Simulation summary

| crystal | symmetry | system | method | remark | result | measured |
|---|---|---|---|---|---|---|
| NiPd3S4 | P42/m | electrons | r2SCAN+SOC | The undoped crystal's own electrons and holes change the coefficient by 10 μV/K or more up to 10¹⁸ per cm³ at 300 K, up to 10¹⁹ at 600 K and up to 10²⁰ at 900 K, and the second set's often at heavier doping and lower temperature too. Those values hang on the gap, and on giving electrons and holes the same relaxation time. r2SCAN usually makes a gap too narrow. HSE06 gives these bands a gap of 1.06 eV | Seebeck coefficient at room temperature and a carrier concentration of 1e+18 cm⁻³ -411 μV K⁻¹; Seebeck coefficient at room temperature and a carrier concentration of 1e+19 cm⁻³ -241 μV K⁻¹; Seebeck coefficient at room temperature and a carrier concentration of 1e+20 cm⁻³ -84 μV K⁻¹; Seebeck coefficient at room temperature and a carrier concentration of 1e+21 cm⁻³ -41 μV K⁻¹ | - |
| Co₅Al | Cmmm, #65 | - | r2SCAN+SOC | - | spin magnetisation 1.42 T | - |
| C49 titanium disilicide(101) surface | Cmcm, #63 | - | GGA-PBEsol | - | surface energy per unit area 1.90 J/m² | - |
| Cm2S3 | Pnma | - | r2SCAN shifted to the HSE06 gap | - | calculated E_onset − Eg 0.31 eV; direct absorption edge (α = 10 μm⁻¹) 2.83 eV; direct optical absorption coefficient α at λ = 589 nm 4.7 per μm; ideal solar cell efficiency for a 0.5 μm thick absorber with direct absorption only 24.8 % | - |
| ordered Ge₁.₅Si₁.₅C | Pmm2, #25 | - | N12 | - | calculated Eg 0.00 eV | - |
| AgPaS₃ | Pmc2₁, #26 | - | r²SCAN | - | E_form -1.19 eV atom⁻¹ | - |
| barium diselenide | C2/c, #15 | - | HSE | - | calculated minimum direct band gap 1.72 eV; calculated Eg^SOC 1.59 eV | - |
| V₃S | I-42m, #121 | at 600 K | r²SCAN | - | median free path ℓ of the phonons that carry heat 30 nm; median heat-carrier speed 3.9 km/s; median relaxation time τ of the heat carriers 5.8 ps | - |
| Ba₂Pd₃CuGe₄ | P-4m2, #115 | - | r²SCAN | - | closest Cu–Ge contact distance 2.54 Å; closest Pd–Ge contact distance 2.54 Å; closest Ba–Ge contact distance 3.42 Å | - |
| AgPbRhF₆ | P4₂nm, #102 | - | r²SCAN | - | electron occupation of the 4d subshell per rhodium atom 7.1; occupied Rh 4d band center relative to the valence band maximum -2.01 eV; electron occupation of the 2p subshell per fluorine atom 5.6; occupied F 2p band center relative to the valence band maximum -4.68 eV | - |
| Nb₂AuSn | I4/mmm, #139 | - | r²SCAN | - | median phonon energy weighted by contribution to the resistivity at 77 K 13 meV | - |
| GeI₂/MoS₂ vdW heterojunction | - | - | r2SCAN+rVV10 | - | interlayer binding energy 13.32 meV Å⁻²; interface spacing 3.584 Å; potential step due to the interface dipole -0.093 eV | - |
| Sc₃B₅O₁₂ | Pmna, #53 | - | r²SCAN | - | incompressibility 214 GPa | - |
| C₁₄H₁₀Br₂Cu₂N₄ | P2₁/c, #14 | - | r2SCAN+rVV10 | - | electron occupation of the 3d subshell per copper atom 9.7; occupied Cu 3d band center relative to the valence band maximum -1.01 eV; electron occupation of the 2p subshell per carbon atom 2.6; occupied C 2p band center relative to the valence band maximum -6.18 eV; electron occupation of the 2p subshell per nitrogen atom 3.1; occupied N 2p band center relative to the valence band maximum -6.00 eV | - |
| ScMg₆Ag | P-6m2, #187 | - | r²SCAN | - | closest Mg–Ag contact distance 3.09 Å; closest Sc–Mg contact distance 3.09 Å | - |
| BaAuH₂ | P2₁/c, #14 | - | HSE | - | calculated Eg 1.69 eV | - |
| Si₂CSn(100) surface | Fmm2, #42 | 9.2 Å film | HISS | - | calculated direct band gap 1.387 eV | - |
| Cu₄TiS₄ | I-42m, #121 | - | r²SCAN | - | maximum phonon frequency 455 1/cm; highest LO phonon frequency at Γ 455 1/cm; mean phonon frequency 209 1/cm; Debye temperature from the mean phonon frequency 400 K; largest gap in the phonon spectrum 106 1/cm; zero-point vibrational energy 38.8 meV/atom | - |
| Sn₄OS₃ | Pmn2₁, #31 | - | r2SCAN+rVV10 shifted to the HSE06 gap | - | refractive index in the long-wavelength limit 3.17; electronic dielectric constant 10.0; real part of the complex refractive index at 589 nm 3.98; Δn (long-wavelength limit) 0.100; Δn at 589 nm 0.638; direct absorption edge (α = 1 μm⁻¹) 1.79 eV | - |
| spinel cadmium thioindate | - | - | HSEsol | - | ε(0) 12.1 | static permittivity = 17 |
| Cs₂Hg₃Ge₂S₈ | P-1, #2 | hole carriers | HSE06+SOC | - | max. power factor/τ (T = 300 K) 13 ×10¹⁰ W/(m K² s); max. power factor/τ (T = 600 K) 20 ×10¹⁰ W/(m K² s); max. power factor/τ (T = 900 K) 21 ×10¹⁰ W/(m K² s) | - |
| ordered Mg₀.₂₅Hg₀.₅Zn₀.₂₅Te | Pmm2, #25 | - | r²SCAN | - | lowest zone-centre optic mode frequency (negative when imaginary) 23.39 1/cm | - |
| ordered In₀.₅Al₀.₅Sb | P-4m2, #115 | vacant aluminum site (Va_{Al}), in the growth that favours it most | r2SCAN+rVV10 with HSE06 band edges | further charges may be stable | charge-state -3 formation energy (EF at the VB maximum) 3.76 eV | - |
| MgZrNiPt | F-43m, #216 | - | r²SCAN | - | closest Mg–Ni contact distance 2.76 Å; closest Mg–Pt contact distance 2.76 Å; closest Zr–Ni contact distance 2.76 Å | - |